Calculated properties

Co on the Ta site in orthorhombic Ta$_3$N$_5$ (4c site at fractional coordinates (0, 0.2, 0.25), chemical potentials from the compound's predicted decomposition products) was studied in r²SCAN with HSE06 band edges (remark: further charges may be stable), where its formation energy with Fermi level at valence band top (charge +2) equals 2.32 eV, its formation energy with Fermi level at valence band top (charge -1) equals 6.25 eV, its formation energy with Fermi level at valence band top (charge -2) equals 7.20 eV and its formation energy with Fermi level at valence band top (charge -3) equals 8.53 eV. N on Se's site in Cu2ZnSnSeS3 (P1) (in the growth that favours it most) was studied in r²SCAN with HSE06 band edges (remark: further charges may be stable), where its formation energy with Fermi level at valence band top (charge -1) equals 3.31 eV. A missing O atom in Nb$_2$P$_4$O$_{15}$ (P2$_1$) (Wyckoff position 2a at (0.48, 0.77, 0.72), chemical potentials most favourable to the defect) was studied in r²SCAN with HSE06 band edges (remark: further charges may be stable), where its formation energy with Fermi level at valence band top (charge +2) equals -5.55 eV, its formation energy with Fermi level at valence band top (charge +1) equals -2.40 eV and its formation energy with Fermi level at valence band top (charge 0) equals 1.81 eV. Within r²SCAN with HSE06 band edges, a missing Hg atom in Mg$_2$HgCdS$_4$ (I-42m) (optimal growth conditions for forming the defect) (remark: further charges may be stable) is found to have a formation energy with Fermi level at valence band top (charge -2) of 5.08 eV. Mg vacancy in MgCd2ZnTe4 (I-4) (in the growth that favours it most) was studied in r²SCAN+rVV10 with HSE06 band edges (remark: further charges may be stable), where its formation energy with Fermi level at valence band top (charge 0) equals 1.94 eV, its formation energy with Fermi level at valence band top (charge -1) equals 2.37 eV and its formation energy with Fermi level at valence band top (charge -2) equals 3.18 eV. Within r²SCAN+rVV10 with HSE06 band edges, a missing Al atom in In$_2$AlSb$_3$ (I-4m2) (optimal growth conditions for forming the defect) (remark: further charges may be stable) is found to have a formation energy with Fermi level at valence band top (charge +1) of 1.82 eV, a formation energy with Fermi level at valence band top (charge 0) of 2.25 eV, a formation energy with Fermi level at valence band top (charge -1) of 2.48 eV, a formation energy with Fermi level at valence band top (charge -2) of 2.76 eV and a formation energy with Fermi level at valence band top (charge -3) of 3.34 eV. A missing Zn atom in pyrite-type ZnO$_2$ (at the chemical potentials of the host's decomposition phases) was studied in r²SCAN with HSE06 band edges, where its formation energy with Fermi level at valence band top (charge -2) equals 3.83 eV. Within r²SCAN with HSE06 band edges, the Ga self-interstitial in In$_3$GaO$_6$ (R-3) (optimal growth conditions for forming the defect) (remark: further charges may be stable) is found to have a formation energy with Fermi level at valence band top (charge +3) of -5.31 eV, a formation energy with Fermi level at valence band top (charge +2) of -2.53 eV and a formation energy with Fermi level at valence band top (charge 0) of 3.35 eV. The Y self-interstitial in YWN$_3$ (P2$_1$/m) (at the chemical potentials of the host's decomposition phases) was studied in r²SCAN with HSE06 band edges, where its formation energy with Fermi level at valence band top (charge +3) equals -2.22 eV, its formation energy with Fermi level at valence band top (charge +2) equals -0.47 eV, its formation energy with Fermi level at valence band top (charge +1) equals 1.60 eV and its formation energy with Fermi level at valence band top (charge 0) equals 3.68 eV. A missing N atom in InN (at the chemical potentials of the host's decomposition phases) was studied in r²SCAN with HSE06 band edges (remark: further charges may be stable), where its formation energy with Fermi level at valence band top (charge +1) equals -0.07 eV and its formation energy with Fermi level at valence band top (charge 0) equals 0.60 eV. Eu on the Zn site in Zn$_2$GeSiN$_4$ (P2$_1$) (2a site (0.08, 0, 0.37), in equilibrium with the host's decomposition products) was studied in r²SCAN with HSE06 band edges, where its formation energy with Fermi level at valence band top (charge +2) equals 1.07 eV, its formation energy with Fermi level at valence band top (charge +1) equals 0.66 eV, its formation energy with Fermi level at valence band top (charge 0) equals 3.04 eV and its formation energy with Fermi level at valence band top (charge -1) equals 8.16 eV. The O self-interstitial in La$_3$SbO$_3$ (C2/m) (optimal growth conditions for forming the defect) was studied in r²SCAN with HSE06 band edges (remark: further charges may be stable), where its formation energy with Fermi level at valence band top (charge 0) equals 0.64 eV, its formation energy with Fermi level at valence band top (charge -1) equals 0.65 eV and its formation energy with Fermi level at valence band top (charge -2) equals 0.68 eV.